compound & space group & theory & nearest neighbours (Ni–Ir) [Å] & nearest neighbours (Ru–Ir) [Å] & nearest neighbours (Ni–Pt) [Å] \\
\hline
NiRuIrPt & P4mm & DFT-r2SCAN & 2.61 & 2.63 & 2.65 \\